{"formula": "GeSb2Te4", "sg": "R3m, No. 160", "case": "antisite tellurium on the antimony sublattice (Te_Sb), site 3a at 0 0 0.24, in the growth that favours it most", "xc": "r2SCAN+rVV10 with HSE06 band edges", "remark": "further charges may be stable", "midgap formation energy [eV]": 0.78}
{"formula": "BaYSi4N7 (10-11) surface", "sg": "P6_3mc, No. 186", "xc": "r²SCAN", "remark": "may be polar", "surface energy per unit area [J m⁻²]": 2.14}